DFT results

[r²SCAN] SiO2(amorphous)/HfO2(largely crystalline) with a layer of LiO_x (remark: a learned potential made the glass): Vt shift = -0.852 V, increase in stack thickness = 0.933 angstrom, E_form per cation w.r.t. crystalline oxide = -0.666 eV
[r²SCAN] (B,Nb)Ox-inserted amorphous SiO2/HfO2 (inserted cations: 75% B, 25% Nb) (remark: a learned potential made the glass): Vt shift = -0.099 V, increase in stack thickness = 2.48 angstrom, E_form per cation w.r.t. crystalline oxide = 0.117 eV
[r²SCAN] amorphous SiO2/largely crystalline HfO2 stack with an Zr–Y oxide layer, 75% Zr and 25% Y (remark: a learned potential made the glass): Vt shift = -0.120 V, increase in stack thickness = 2.664 angstrom, E_form per cation w.r.t. crystalline oxide = 0.325 eV
[r²SCAN] (B,Ga)Ox-inserted amorphous SiO2/HfO2 (inserted cations: 50% B, 50% Ga) (remark: a learned potential made the glass): Vt shift = -0.056 V, increase in stack thickness = 2.12 angstrom, E_form per cation w.r.t. crystalline oxide = 0.214 eV